Calculated properties

Ba3 Fe2 O9 Te1 [P6₃mc] (at 600 K) was studied in r2SCAN+U, where its median free path of the heat carriers equals 8.8 nm, its median speed of heat-carrying phonons equals 2.5 km s⁻¹ and its median phonon scattering time for heat-carrying modes equals 3.1 ps.
Sr2PdHfO6 [P21/c] (at 600 K) was studied in r2SCAN, where its median free path of the heat carriers equals 7.7 nm, its median speed of heat-carrying phonons equals 2.9 km s⁻¹ and its median phonon scattering time for heat-carrying modes equals 2.5 ps.
Ca2 O2 S2 Sn1 [C2/m] (at 300 K) was studied in r2SCAN, where its median free path of the heat carriers equals 16 nm, its median speed of heat-carrying phonons equals 2.7 km s⁻¹ and its median phonon scattering time for heat-carrying modes equals 5.3 ps.
Au1 F1 [P2₁/m] (at 300 K) was studied in r2SCAN+rVV10, where its median free path of the heat carriers equals 29 nm, its median speed of heat-carrying phonons equals 2.0 km s⁻¹ and its median phonon scattering time for heat-carrying modes equals 12 ps.
Ag3 Ta1 Te4 [P4̄3m] (at 600 K) was studied in r2SCAN+rVV10, where its median free path of the heat carriers equals 40 nm, its median speed of heat-carrying phonons equals 1.1 km s⁻¹ and its median phonon scattering time for heat-carrying modes equals 32 ps.
Within r2SCAN, F6 Mg1 Pd1 [R3̄] (at 600 K) is found to have a median free path of the heat carriers of 17 nm, a median speed of heat-carrying phonons of 3.1 km s⁻¹ and a median phonon scattering time for heat-carrying modes of 5.1 ps.
Within r2SCAN, w-BAs (at 300 K) is found to have a median free path of the heat carriers of 1000 nm, a median speed of heat-carrying phonons of 3.3 km s⁻¹ and a median phonon scattering time for heat-carrying modes of 240 ps.
ZnGa2TeSe3 [P1] (at 600 K) was studied in r2SCAN+rVV10, where its median free path of the heat carriers equals 45 nm, its median speed of heat-carrying phonons equals 2.1 km s⁻¹ and its median phonon scattering time for heat-carrying modes equals 20 ps.
As2 K4 Zn1 [R3̄m] (at 300 K) was studied in r2SCAN+rVV10, where its median free path of the heat carriers equals 14 nm, its median speed of heat-carrying phonons equals 1.9 km s⁻¹ and its median phonon scattering time for heat-carrying modes equals 6.8 ps.
Within r2SCAN+rVV10, Ga7 Te10 [R32] (at 300 K) is found to have a median free path of the heat carriers of 90 nm, a median speed of heat-carrying phonons of 1.6 km s⁻¹ and a median phonon scattering time for heat-carrying modes of 57 ps.
Bi6 Mn1 Te10 [R3̄m] (at 300 K) was studied in r2SCAN+rVV10, where its median free path of the heat carriers equals 19 nm, its median speed of heat-carrying phonons equals 1.2 km s⁻¹ and its median phonon scattering time for heat-carrying modes equals 15 ps.
stannite Cu₂CoSnSe₄ (at 300 K) was studied in r2SCAN, where its median free path of the heat carriers equals 170 nm, its median speed of heat-carrying phonons equals 2.2 km s⁻¹ and its median phonon scattering time for heat-carrying modes equals 61 ps.
Mn3 Sn2 [Pnma] (at 600 K) was studied in r2SCAN, where its median free path of the heat carriers equals 13 nm, its median speed of heat-carrying phonons equals 2.4 km s⁻¹ and its median phonon scattering time for heat-carrying modes equals 4.8 ps.
Within r2SCAN, In2 Mo1 O6 [P4₂/mnm] (at 600 K) is found to have a median free path of the heat carriers of 8.4 nm, a median speed of heat-carrying phonons of 3.2 km s⁻¹ and a median phonon scattering time for heat-carrying modes of 2.1 ps.
Within r2SCAN, P1 Rh1 Sb1 [P2₁/c] (at 600 K) is found to have a median free path of the heat carriers of 68 nm, a median speed of heat-carrying phonons of 3.1 km s⁻¹ and a median phonon scattering time for heat-carrying modes of 20 ps.
Within r2SCAN+rVV10, Ba3 P4 Zn2 [C2/m] (at 300 K) is found to have a median free path of the heat carriers of 33 nm, a median speed of heat-carrying phonons of 2.3 km s⁻¹ and a median phonon scattering time for heat-carrying modes of 13 ps.